Calculated properties

Task: estimate the BLYP result for Ba2Ag in I4/mmm (remark: doubtful: it relaxed to a cell whose proportions differ from the given one's by over 8%).
Answer: volume of the conventional unit cell 255.6 Å³ and number of formula units Z 2